DFT results

Mn4RhS8 in C2/m (start: HSE06) was studied in spin-polarised G₀W₀@HSE06 (with PBEsol+U's spin-orbit coupling added), where its conduction-band-edge exchange splitting ΔE$_{ex}$ (G₀W₀/HSE06 + SOC) equals 0.00 eV and its E(lowest empty d) − E$_{CBM}$ (G₀W₀/HSE06 + SOC) equals 0.00 eV.